r2SCAN predicts that Ba1 Sn3 Sr1 in Cmcm, #63 has a distance to the convex hull of 55 meV/atom, an energy of cohesion of 3.40 eV atom⁻¹, a Fermi-level density of states of 0.34 per eV per atom, a bare electronic specific heat coefficient γ of 4.00 mJ/(mol K²), a ρ_calc of 5.34 g/cm³ and a spin-orbit-corrected formation energy per atom of -0.683 eV atom⁻¹.
r2SCAN gives Fe2 Ga5 Sc4 in P2/m, #10 a distance to the convex hull of 162 meV/atom, an energy of cohesion of 3.99 eV atom⁻¹, a Fermi-level density of states of 0.65 per eV per atom, a bare electronic specific heat coefficient γ of 16.8 mJ/(mol K²) and a ρ_calc of 5.50 g/cm³.
PBEsol+DMFT gives Al2 Co1 Mn1 Pt2 Ti2 in C222, #21 (P-4m2 configuration) an electronic specific heat coefficient C_el/T of 22.160 mJ/(mol K²).
r2SCAN+rVV10 predicts that As1 La4 Rh1 Te2 in P2/m, #10 has a distance to the convex hull of 64 meV/atom, an energy of cohesion of 5.40 eV atom⁻¹, a Fermi-level density of states of 0.71 per eV per atom, a bare electronic specific heat coefficient γ of 13.44 mJ/(mol K²), a ρ_calc of 6.60 g/cm³ and a spin-orbit-corrected formation energy per atom of -1.542 eV atom⁻¹.
PBEsol+DMFT gives MoSe3 in P6322 an electronic specific heat coefficient C_el/T of 5.304 mJ/(mol K²).
r2SCAN gives Ag2 Al7 Y3 in R-3m, #166 a S_vib(50 K) of 28 J/(mol K), a S_vib(100 K) of 106 J/(mol K), a S_vib(200 K) of 251 J/(mol K), a S_vib(298 K) of 356 J/(mol K), a S_vib(600 K) of 556 J/(mol K) and a S_vib(1000 K) of 707 J/(mol K).
r2SCAN predicts that Zr2BS in R-3m has a distance to the convex hull of 23 meV/atom, an energy of cohesion of 6.49 eV atom⁻¹, a Fermi-level density of states of 0.31 per eV per atom, a bare electronic specific heat coefficient γ of 2.92 mJ/(mol K²) and a ρ_calc of 5.68 g/cm³.
r2SCAN gives Au1 Ca3 Ga3 in C2/m, #12 a distance to the convex hull of 38 meV/atom, an energy of cohesion of 3.22 eV atom⁻¹, a Fermi-level density of states of 0.67 per eV per atom, a bare electronic specific heat coefficient γ of 10.99 mJ/(mol K²), a ρ_calc of 5.18 g/cm³ and a spin-orbit-corrected formation energy per atom of -0.627 eV atom⁻¹.
r2SCAN gives Cu2 Ir1 La8 in C2/m, #12 a distance to the convex hull of 41 meV/atom, an energy of cohesion of 4.43 eV atom⁻¹, a Fermi-level density of states of 0.81 per eV per atom, a bare electronic specific heat coefficient γ of 20.9 mJ/(mol K²), a ρ_calc of 7.28 g/cm³ and a spin-orbit-corrected formation energy per atom of -0.212 eV atom⁻¹.
r2SCAN predicts that La7S in Cmcm has a distance to the convex hull of 90 meV/atom, an energy of cohesion of 4.33 eV atom⁻¹, a Fermi-level density of states of 0.91 per eV per atom, a bare electronic specific heat coefficient γ of 17.20 mJ/(mol K²) and a ρ_calc of 5.97 g/cm³.
r2SCAN gives F1 O2 Sb1 in C2/c, #15 a Cv (T = 50 K) of 9.2 J/(mol K), a Cv (T = 100 K) of 30.8 J/(mol K), a Cv (T = 200 K) of 60.8 J/(mol K), a Cv (T = 298 K) of 75.6 J/(mol K), a Cv (T = 600 K) of 92.0 J/(mol K) and a Cv (T = 1000 K) of 96.8 J/(mol K).
PBEsol predicts that Ag4 Al1 in Immm, #71 has a lowest zone-centre optic mode frequency (negative when imaginary) of 61.34 cm-1, a linear CTE α_avg (300 K) of 17.34 10⁻⁶/K, a Grüneisen γ(300 K) of 2.478, a Cp (300 K) of 125.75 J/(mol K) and a standard entropy at 298.15 K of 197.50 J/(mol K).